Calculated properties

Compound & Space group & Theory & Result \\
\hline
LaIrZn & Pnma & DFT (r2SCAN) & unscreened plasma energy of free electrons 3.59 eV; least unscreened plasma energy over polarisations 3.08 eV; lowest plasmon 12.90 eV; sunlight absorbed by an opaque piece 42 %; daylight through a 10 nm film 18 %; width of hyperbolic range 0.00 eV \\
SrAg2Ga2 & P4/nmm & DFT (r2SCAN) & unscreened plasma energy of free electrons 5.41 eV; least unscreened plasma energy over polarisations 3.74 eV; lowest plasmon 10.32 eV; plasmonic quality −ε1/ε2 at 633 nm 1.3; sunlight absorbed by an opaque piece 26 %; daylight through a 10 nm film 35 % \\